## monoclinic nickel ruthenium germanide NiRuGe (space group Cm)
r²SCAN results
cell volume V (Z = 4): 153.2 Å³

## rhombohedral lead calcium sulfide PbCaS2 (space group R-3m)
PBEsol results
cell volume V (hexagonal axes, Z = 3): 290.5 Å³

## cubic perovskite lanthanum aluminium oxide
LDA results
cell volume V: 52.51 Å³
number of atoms in the cell: 5
volume per atom: 10.50 Å³

## monoclinic GeO4Sn (space group P21/c)
LDA results
cell volume V: 114.8 Å³
number of formula units Z: 2

## tetragonal Mn-Fe-Ni compound Mn2FeNi3 (space group P4/mmm)
PBEsol results
cell volume V: 63.39 Å³
number of atoms in the cell: 6

## hexagonal Ru-Rh compound Ru2Rh (space group P63/mmc)
r²SCAN results
cell volume V: 81.42 Å³
number of atoms in the cell: 6

## trigonal lithium barium selenide Li2BaSe2 (space group P-3m1)
PET-OMat-S (machine-learned potential) results
cell volume V (5 atoms): 130.0 Å³
volume per atom: 26.00 Å³

## monoclinic yttrium lutetium fluoride YLuF6 (space group P2/m)
optB88-vdW results
cell volume V (Z = 1): 112.7 Å³

## rhombohedral strontium indium cadmium chloride SrIn2CdCl6 (space group R3)
r²SCAN results
cell volume V (hexagonal axes, Z = 3): 917.7 Å³
volume per atom: 30.59 Å³

## AgBa2GaO5 (space group P4/mmm)
r²SCAN results
cell volume V (Z = 1): 129.2 Å³

## hexagonal potassium tin arsenide KSnAs (space group P63mc)
rev-vdW-DF2 results
cell volume V (Z = 2): 189.4 Å³

## AlCu2Mn Heusler alloy
PBE results
cell volume V: 208.6 Å³
number of formula units Z: 4
volume per atom: 13.04 Å³

## CsRbCl2 (space group P4/mmm)
PBEsol results
cell volume V: 127.1 Å³
number of formula units Z: 1

## TiVCN (space group R3m)
PBE results
cell volume V (hexagonal axes): 112.2 Å³
number of atoms in the cell: 12

## orthorhombic barium lanthanum oxide Ba2LaO3 (space group Immm)
r²SCAN results
cell volume V: 234.7 Å³
number of formula units Z: 2
volume per atom: 19.56 Å³

## orthorhombic Cu2HgSe2SiTe2 (space group Fmm2)
r2SCAN+rVV10 results
cell volume V: 796.5 Å³
number of formula units Z: 4